First-principles data

Calculations on tetragonal TiV5Pd2 in #115 with r2SCAN meta-GGA yield a ρλ along the worst axis of 19.4 ×10⁻¹⁶ Ω m².

Calculations on orthorhombic BaSrPd2In4 in #38 with r2SCAN meta-GGA yield a ρλ along the worst axis of 22.8 ×10⁻¹⁶ Ω m².